compound	space group	functional	remark	net moment per formula unit [μB]
AsCrOW	P4/nmm	r2SCAN meta-GGA	-	0.00
Y3Pt5Bi5	R3m	r2SCAN+rVV10	-	0.00
Ca3SiBr3	Pm-3m	DFT (PBEsol)	-	0.00
CaMnO₄Sn	Pnma	r2SCAN+U	-	0.00
LaNbSe₄	P2/c	r2SCAN+rVV10	-	0.00
Rh3Co2	I4/mmm	DFT (PBEsol)	another spin order may be lower	3.49
Br₄CuNa	P1̄	r2SCAN+rVV10	-	0.00
NaLiTcO4	Cmcm	r2SCAN meta-GGA	-	0.00
Ba₂Cl₂Cu₃O₄	I4/mmm	rVV10	-	0.74
BaLaNd2Au3	Cmcm	r2SCAN meta-GGA	4f moments left out	0.00
CrSe	P6₃/mmc	LAK	-	0.19
imiterite (Ag₂HgS₂)	-	r2SCAN meta-GGA	-	0.00
WReS4	P-6m2	DFT (PBE)	another spin order may be lower	0.58
AgK₂P	Cmcm	r2SCAN+rVV10	-	0.00
Li4MnTe4	I-42m	DFT (PBEsol)	another spin order may be lower	3.00
InNiO₃	Pnma	HSE06 hybrid DFT	-	0.00
FeNbO₆Ra₂	Fm3̄m	r2SCAN meta-GGA	-	0.00
CaO₇Ti₃	Pnma	r2SCAN+rVV10	-	0.00
CaSn2Te3	P-3m1	r2SCAN meta-GGA	-	0.00
TiTaV2O6	R3	BEEF-vdW	another spin order may be lower	4.77
NYZr₃	Pmn2₁	r2SCAN meta-GGA	-	0.00
Hf₂NSn₂	P3̄m1	r2SCAN meta-GGA	-	0.00
AuGaMg	P4/nmm	r2SCAN meta-GGA	-	0.00
Fe₅Mn₃	Cmmm	r2SCAN meta-GGA	-	15.86